DFT results

NaPrTiO4 in P4/nmm, holes by HSE06 -> peak thermoelectric power factor per relaxation time at 300 K 21 ×10¹⁰ W/(m K² s), peak thermoelectric power factor per relaxation time at 600 K 45 ×10¹⁰ W/(m K² s), peak thermoelectric power factor per relaxation time at 900 K 58 ×10¹⁰ W/(m K² s)
potassium difluorophosphate in Pnma, holes by r²SCAN+SOC (remark: The holes are so heavy that they may hop rather than move in bands, which the calculation assumes) -> peak thermoelectric power factor per relaxation time at 300 K 9.2 ×10¹⁰ W/(m K² s), peak thermoelectric power factor per relaxation time at 600 K 8.8 ×10¹⁰ W/(m K² s), peak thermoelectric power factor per relaxation time at 900 K 7.1 ×10¹⁰ W/(m K² s)
RbSbBrF3 in P-1, holes by r²SCAN+SOC (remark: The holes are so heavy that they may hop rather than move in bands, which the calculation assumes) -> peak thermoelectric power factor per relaxation time at 300 K 9.8 ×10¹⁰ W/(m K² s), peak thermoelectric power factor per relaxation time at 600 K 10 ×10¹⁰ W/(m K² s), peak thermoelectric power factor per relaxation time at 900 K 10 ×10¹⁰ W/(m K² s)
Ba3Sc2WO9 in P-3m1, electrons by r²SCAN+SOC -> peak thermoelectric power factor per relaxation time at 300 K 27 ×10¹⁰ W/(m K² s), peak thermoelectric power factor per relaxation time at 600 K 43 ×10¹⁰ W/(m K² s), peak thermoelectric power factor per relaxation time at 900 K 48 ×10¹⁰ W/(m K² s)
X2-Y2SiO5 in C2/c, electrons by r²SCAN+SOC -> peak thermoelectric power factor per relaxation time at 300 K 3.1 ×10¹⁰ W/(m K² s), peak thermoelectric power factor per relaxation time at 600 K 7.1 ×10¹⁰ W/(m K² s), peak thermoelectric power factor per relaxation time at 900 K 11 ×10¹⁰ W/(m K² s)
SnCdSbAs in I2_12_12_1, holes by r²SCAN+SOC (remark: The undoped crystal's own electrons and holes change the coefficient by 10 μV/K or more up to 10¹⁹ per cm³ at 300 K, up to 10¹⁹ at 600 K and up to 10²⁰ at 900 K, and the second set's often at heavier doping and lower temperature too. Those values, of which some even have their sign reversed, hang on the gap, and on giving electrons and holes the same relaxation time. r2SCAN usually makes a gap too narrow. HSE06 gives these bands a gap of 0.01 eV) -> maximum power factor divided by relaxation time at 300 K with a Seebeck coefficient magnitude of at least 100 μV/K 4.1 ×10¹⁰ W/(m K² s), maximum power factor divided by relaxation time at 600 K with a Seebeck coefficient magnitude of at least 100 μV/K 16 ×10¹⁰ W/(m K² s), maximum power factor divided by relaxation time at 900 K with a Seebeck coefficient magnitude of at least 100 μV/K 39 ×10¹⁰ W/(m K² s)
Be2TeSe in P-4m2, mobile electrons by HSE06+SOC -> peak thermoelectric power factor per relaxation time at 300 K 4.8 ×10¹⁰ W/(m K² s), peak thermoelectric power factor per relaxation time at 600 K 18 ×10¹⁰ W/(m K² s), peak thermoelectric power factor per relaxation time at 900 K 38 ×10¹⁰ W/(m K² s)
RhBiO3 in Pnma, holes by HSE06+SOC -> peak thermoelectric power factor per relaxation time at 300 K 21 ×10¹⁰ W/(m K² s), peak thermoelectric power factor per relaxation time at 600 K 41 ×10¹⁰ W/(m K² s), peak thermoelectric power factor per relaxation time at 900 K 51 ×10¹⁰ W/(m K² s)